Calculated properties

1. Ru1 Ta1 Ti4(010) slab [C2/m], t_film = 4.5 Å: r²SCAN calculated energy gap 0.0 eV